First-principles data

We ran PBEsol+DMFT on RhNbO₄ (I4₁md) and found that its largest long-lived d-shell local moment in the paramagnetic state is 0.030 μ_B and its largest unscreened (instantaneous) d-shell local moment is 1.344 μ_B.

We ran r2SCAN meta-GGA on SmDyCF2 (P3m1) and found that its n-type DOS effective mass is 1.4 m_e, its effective density of states in the conduction band at room temperature is 4.1e+19 cm⁻³, its energy distance from the lowest conduction band to the next is 3.01 eV, its hole effective mass is 2.5 m_e, its density-of-states mass m_d* for holes is 9.0 m_e and its hole effective density of states (Nv) at room temperature is 6.7e+20 cm⁻³.

We ran r2SCAN meta-GGA on LaYbAl₃O₇ (P2₁) and found that its atomic volume is 13.1 Å^3/atom.

When Pd₂In₃ (P-3m1) is calculated with r2SCAN meta-GGA, the ω_p (E ∥ a) is 6.2 eV and the c-axis plasma frequency is 4.9 eV.